{"formula": "Mn2OSe", "sg": "I-42d", "xc": "PET-OMat-S (machine-learned potential)", "remark": "not the ground state", "softest optical mode frequency at q = 0 (negative if unstable) [1/cm]": 67.38}
{"formula": "trigonal ordered TiSSe0.5Te0.5", "sg": "#156", "case": "with the lattice vectors of Hf2S2SeTe", "xc": "rVV10", "softest optical mode frequency at q = 0 (negative if unstable) [1/cm]": -101.2}
{"formula": "tetragonal ordered In0.5Al0.5Sn", "sg": "#123", "xc": "GGA-PBEsol", "softest optical mode frequency at q = 0 (negative if unstable) [1/cm]": 46.66}
{"formula": "cubic NbNiSn", "sg": "#216", "xc": "LDA", "softest optical mode frequency at q = 0 (negative if unstable) [1/cm]": 199.4}